DFT results

| Crystal | Symmetry | Theory | Remark | Result |
|---|---|---|---|---|
| KYHgSn | F-43m | DFT-r2SCAN | - | net magnetic moment 0.00 μB per formula unit |
| monoclinic Mg3La2Co2 | C2/m | DFT-PBEsol | other calculations of this phase find no net moment | net magnetic moment 0.73 μB/formula unit |
| trigonal Cu2NiWS5 | P3 | r2SCAN+rVV10 | the magnetic order is undecided | net magnetic moment 0.47 μB/formula unit |
| cubic V6NiGa | Pm-3 | DFT-r2SCAN | - | net magnetic moment 2.83 μB/formula unit |